Crystal, Space group, System, Theory, Remark, Result
ordered In0.4Al0.6As, I-4m2, -, DFT-LDA, -, formation energy per atom -0.37 eV per atom
FeCo3, Pm-3m, constrained to the TiCo3 lattice, DFT (PBEsol), -, average band velocity magnitude at E_F 3.188 10⁵ m/s
Li3DyEr2S6, C2/m, -, DFT (r2SCAN), -, volume 20.1 Å^3/atom
Y2ScRh4Ge3, P-4m2, -, DFT (r2SCAN), -, Y 4d contribution to N(E_F) in states per eV per Y atom 0.63; Sc 3d contribution to N(E_F) in states per eV per Sc atom 0.60; Rh 4d contribution to N(E_F) in states per eV per Rh atom 0.36; Ge 4s contribution to N(E_F) in states per eV per Ge atom 0.035; Ge 4p contribution to N(E_F) in states per eV per Ge atom 0.38
Mg2C3, C2/m, +3% biaxial strain in the (100) plane, WC, -, lowest zone-center optical phonon frequency (negative if imaginary) 202.0 cm^-1
ordered Ta0.5Nb0.5Au4Ag, P4/mmm, uniaxially strained by +1.5% along [001], DFT (r2SCAN), -, electronic density of states near the Fermi level (within about 0.4 eV) 0.441 states/eV per atom
CsRb2CoO4, I-4m2, -, DFT (r2SCAN), -, volume 20.6 Å^3/atom
ScMoV4, F-43m, -, HSE12, -, calculated band-gap energy 0.00 eV
bixbyite In2O3, -, H in an interstitial position complexed with a Mo-for-In substitution (H_i–Mo_In), hybrid DFT (HSE06), -, net spin magnetic moment m_s at defect charge +4 0 Bohr magnetons; net spin magnetic moment m_s at defect charge +3 1 Bohr magnetons; net spin magnetic moment m_s at defect charge +2 2 Bohr magnetons
ordered K0.8Na0.2F, R-3m, -, r²SCAN shifted to the HSE06 gap, -, lowest photon energy with direct absorption coefficient α_dir ≥ 1 μm⁻¹ 8.24 eV; calculated excess of the optical onset over the energy gap 0.05 eV; lowest photon energy with direct absorption coefficient α_dir ≥ 10 μm⁻¹ 8.95 eV; optical absorption coefficient for vertical transitions at a wavelength of 589 nm 0.00 per μm; ideal solar cell efficiency for a 0.5 μm thick absorber with direct absorption only 0.0 %
Sr3Mo2Al3, Pmm2, -, "PET-OMat, harmonic, on a structure that the potential relaxed and DFT didn't", -, "wavenumber of the lowest-lying q = 0 optical phonon computed with an ML potential (negative for an unstable mode) -39 cm^-1; ω_max(Γ) (MLIP, no LO-TO splitting) 506 cm^-1; lowest phonon frequency at cell-doubling wavevectors from a machine-learning potential (negative if imaginary) -138 cm^-1; largest imaginary phonon frequency from a machine-learning potential (given as negative, 0 if none) -138 cm^-1; phonon ω_max (MLIP) 510 cm^-1"
Ag2CdGeS4, Pmn21, -, r²SCAN + spin-orbit coupling, -, hole-band spin splitting 1 meV; spin-splitting coefficient α_VB 0.05 eV Å; conduction-band spin splitting Δ_c 0.00 meV; coefficient α of the linear-in-k spin splitting in the conduction band 0.06 eV Å
FeCoNiGa, F-43m, -, DFT (r2SCAN), -, unscreened free-electron (Drude) plasma energy 6.78 eV; lowest volume plasmon energy E_p 15.51 eV; LSPR quality factor −ε′/ε″ (λ = 633 nm) 0.07; absorptance averaged over the solar spectrum in the opaque limit 39 %; visible light transmission (VLT) through a 10 nm film 25 %; ⟨ε_2^inter⟩ (800–2500 nm) 6.2
Ba3PbMgUO9, P4/nmm, -, hybrid DFT (HSE06), -, calculated band-gap energy 2.07 eV
KBiCu2S3, P-1, -, DFT (r2SCAN), -, E above hull 35 meV per atom; cohesive energy (E_coh) 3.42 eV per atom; crystal density 4.99 g/cm3; ΔE_f with SOC -0.560 eV per atom
Si, -, "interstitial Cu (Cu_i) diffusion, +1 charge state", hybrid DFT (HSE06), -, 3D migration barrier 0.15 eV
SrPrIO6, P-31c, -, r²SCAN shifted to the HSE06 gap, -, refractive index n (λ → ∞) 1.81; high-frequency dielectric constant 3.26; real refractive index (589 nm) 1.83; birefringence in the long-wavelength limit 0.090; birefringence value (Δn) at λ = 589 nm 0.095; Abbe value 43
KPtF6, R-3, -, DFT (r2SCAN), -, magnitude of m_s(Pt) with SOC 0.26 Bohr magnetons; total m_s (with SOC) 0.67 μB per formula unit
KMoO(P2O7), P2_1/c, -, r²SCAN+U, -, antiferromagnetic-to-paramagnetic transition temperature 0.90 K; mean-field transition temperature T_MF 3.9 K; Curie–Weiss θ -3.2 K; bandwidth of the spin-wave dispersion 2.2 meV; maximum spin-wave velocity 1.4 km s⁻¹; spin-wave velocity along the slowest direction 0.13 km s⁻¹
PtP2S6, C2, -, r²SCAN and r²SCAN+rVV10, signs depend on the cell's orientation, Pockels tensor component r61 -3.04 pm/V; Pockels tensor component r12 -2.97 pm/V; Pockels tensor component r22 2.63 pm/V; Pockels tensor component r32 -0.60 pm/V; Pockels tensor component r43 -0.35 pm/V; Pockels tensor component r41 -0.22 pm/V
Na3SnCl6, R3, -, r²SCAN+rVV10, -, E above hull 74 meV per atom; cohesive energy (E_coh) 3.19 eV per atom; crystal density 2.64 g/cm3; ΔE_f with SOC -1.714 eV per atom
Mg2Pt2In, Immm, -, DFT (r2SCAN), -, shear modulus μ 41.0 GPa; E 109 GPa; Poisson's ratio ν 0.33; crystal density 9.97 g/cm3; K 100 GPa; A_U 1.8
CdI2-type SiS2, P-3m1, -, r²SCAN+D3(BJ), -, lowest zone-center optical phonon frequency (negative if imaginary) 241.3 cm^-1; average κ_L at room temperature 25.66 W/(m·K); lattice thermal conductivity perpendicular to the c axis at room temperature 37.14 W/(m·K); κ_ph ∥ c at room temperature 2.703 W/(m·K); Tr(κ_L)/3 at room temperature with zero isotopic mass variance 26.03 W/(m·K)
Hf6InSn, Pm-3, -, DFT (r2SCAN), -, shear modulus μ 55.2 GPa; E 143 GPa; Poisson's ratio ν 0.29; crystal density 12.5 g/cm3; K 114 GPa; A_U 0.75